DFT results

Within r²SCAN+U+rVV10, Al2TiBr8 (C2/c, monoclinic) is found to have an absolute value of the nuclear quadrupole coupling constant of titanium of 26.7 MHz and a highest pure quadrupole resonance frequency of titanium of 5.58 MHz.